DFT results

r²SCAN run on Zn4SSe3 (space group Amm2), -1% uniaxial strain along [010] finished: longest center-to-vertex distance in the S coordination polyhedron = 2.377 Å, mean ε_trans = 0.281 %